Simulation summary

Within r2SCAN+rVV10, RbLiSiP2 (space group P4222) is found to have a volume of the unit cell (20 atoms) of 453.0 Å³ and a volume per atom of 22.65 Å³.
Within r2SCAN+rVV10, tetragonal BaPbO3 is found to have a unit cell volume of 311.5 Å³ and a number of atoms in the cell of 20.
B2 MgLa was studied in SevenNet-l3i5 (machine-learned potential), where its volume of the unit cell equals 62.34 Å³, its number of atoms in the cell equals 2 and its volume per atom equals 31.17 Å³.
Within r²SCAN, rutile NbO2 (space group P42/mnm) is found to have a unit-cell volume of 70.67 Å³ and a number of formula units Z of 2.
Within HISS, Hg4As5P3 (space group No. 1) is found to have a unit cell volume of 303.3 Å³ and a number of formula units Z of 1.
Within r²SCAN, the Pt-Cu-Mn compound Pt2Cu2Mn (space group No. 166) (remark: not the ground state) is found to have a volume of the conventional unit cell (hexagonal axes, Z = 3) of 207.8 Å³.
Within PET-OMat-S (machine-learned potential), Ni3InSnSe2 (nickel indium tin selenide) (space group No. 166) is found to have a unit cell volume (hexagonal axes, 21 atoms) of 367.3 Å³.
Mn6SnPo4 (space group I4/mmm) was studied in r2SCAN+rVV10, where its cell volume V (22 atoms) equals 619.5 Å³ and its volume per atom equals 28.16 Å³.
SrLaF5 (strontium lanthanum fluoride) (space group No. 123) was studied in SevenNet-l3i5 (machine-learned potential), where its unit-cell volume equals 104.1 Å³ and its number of formula units Z equals 1.
Within r2SCAN+rVV10, Ba4Fe3Se10 (barium iron selenide) (space group No. 14) is found to have a cell volume (34 atoms) of 907.5 Å³.
Within SG4, the Ti-Co-Ni compound Ti3Co2Ni3 (space group No. 189) is found to have a unit cell volume of 99.16 Å³ and a number of atoms in the cell of 8.
ScAgTe2 (scandium silver telluride) (space group No. 156) was studied in r²SCAN, where its unit-cell volume equals 117.2 Å³ and its number of formula units Z equals 1.
AlGaN2 (space group P3m1) was studied in PET-OMAD-S+D3(BJ) (machine-learned potential), where its conventional cell volume (12 atoms) equals 104.1 Å³.
Within r²SCAN, Fe2Ni2N (iron nickel nitride) (space group No. 123) is found to have a unit cell volume (5 atoms) of 52.70 Å³.
Within r²SCAN, the Cu-Zn-Ga compound Cu5Zn4Ga (space group No. 123) is found to have a conventional cell volume of 125.8 Å³ and a number of atoms in the cell of 10.
Rb3CuSe2 (rubidium copper selenide) (space group No. 167) was studied in r2SCAN+rVV10, where its volume of the unit cell (hexagonal axes) equals 1338 Å³, its number of formula units Z equals 6 and its volume per atom equals 37.16 Å³.
Within r2SCAN+rVV10, Rb2AgVTe4 (space group Fddd) is found to have a cell volume (Z = 8) of 2284 Å³.
the W-Al compound W3Al (space group No. 223) was studied in WC, where its unit cell volume equals 122.3 Å³ and its number of atoms in the cell equals 8.
Rb2SnBr5Cl (space group No. 107) was studied in r2SCAN+rVV10, where its conventional cell volume (Z = 2) equals 580.1 Å³ and its volume per atom equals 32.23 Å³.
Within r²SCAN, Sc2WCoOs4B2 (space group P2/m) is found to have a unit-cell volume (20 atoms) of 266.0 Å³ and a volume per atom of 13.30 Å³.
CdZnTe2 (cadmium zinc telluride) (space group No. 25) was studied in PET-MAD-S 1.6 (machine-learned potential), where its unit-cell volume (12 atoms) equals 380.6 Å³.
Ba24Sr7ZnO32 (space group R3m) was studied in r2SCAN0, where its unit-cell volume (hexagonal axes, Z = 3) equals 3867 Å³ and its volume per atom equals 20.14 Å³.
Rh3MnAs4 (rhodium manganese arsenide) (space group No. 6) was studied in r²SCAN, where its conventional cell volume equals 126.4 Å³, its number of atoms in the cell equals 8 and its volume per atom equals 15.80 Å³.
Within r2SCAN+D3(BJ), cubic InN is found to have a unit cell volume of 123.6 Å³, a number of atoms in the cell of 8 and a volume per atom of 15.45 Å³.